{"compound": "Ag3FeV2O8", "space_group": "C2/c", "system": "(001) surface, against: water", "method": "band alignment (HSE06, as a correction to r²SCAN+U)", "band-edge margin for hydrogen production at pH 7 with the HSE06 hybrid functional [eV]": 0.33, "E(O₂/H₂O) − EV (HSE06, pH 7) [eV]": 1.26, "lesser of the available HER and OER overpotentials in neutral water at the HSE06 level [eV]": 0.33}